Calculated properties

zirconium tungsten silicide (Zr3WSi2) in Fmm2, #42 by TM → cell volume V (Z = 4) 421.1 Å³
Zn2SeTe in P3m1, #156 by GGA-PBE → cell volume V 110.0 Å³, number of formula units Z 1